First-principles data

[r2SCAN-L] GaNb3C2 (P63/mmc): electronic DOS in a window of about ±0.4 eV centered on the Fermi energy = 0.327 states/eV per atom
[GGA-PBEsol] Sr3PbSn2O9 (P-3m1), on the lattice of Ba3PbSn2O9: electronic DOS in a window of about ±0.4 eV centered on the Fermi energy = 0.262 states/eV per atom
[SCAN] CuO (Cmce): electronic DOS in a window of about ±0.4 eV centered on the Fermi energy = 0.600 states/eV per atom
[r2SCAN meta-GGA] Ta3Nb3Pt2 (R32): electronic DOS in a window of about ±0.4 eV centered on the Fermi energy = 0.969 states/eV per atom
[SCAN] Al7Cu4Rh (Cmm2), pressure: 16 GPa: electronic DOS in a window of about ±0.4 eV centered on the Fermi energy = 0.291 states/eV per atom
[HSE06 hybrid DFT] A15 Nb3Ge (Pm-3n), Sc substituting for Nb, 16.7% Sc: electronic DOS in a window of about ±0.4 eV centered on the Fermi energy = 0.730 states/eV per atom
[optB88-vdW] B20 PtAl (P213): electronic DOS in a window of about ±0.4 eV centered on the Fermi energy = 0.235 states/eV per atom
[DFT-LDA] TiRhP (P31m), Se substituting for P (next to 6 Rh and 3 Ti), 1 in 9: electronic DOS in a window of about ±0.4 eV centered on the Fermi energy = 0.672 states/eV per atom
[vdW-DF2] In3Y6PN2 (C2/m): electronic DOS in a window of about ±0.4 eV centered on the Fermi energy = 0.494 states/eV per atom
[r2SCAN meta-GGA] In3Ag3Ni4 (P-3m1), Ga dopant on an In site (11-fold site), on 1 of 9 sublattice sites: electronic DOS in a window of about ±0.4 eV centered on the Fermi energy = 0.546 states/eV per atom
[r2SCAN meta-GGA] Sc4AuZnGa2 (R-3m), Cd substituting for Zn, 1 in 4: electronic DOS in a window of about ±0.4 eV centered on the Fermi energy = 0.633 states/eV per atom
[r2SCAN+SOC] CuAu3 (Pm-3m): electronic DOS in a window of about ±0.4 eV centered on the Fermi energy = 0.265 states/eV per atom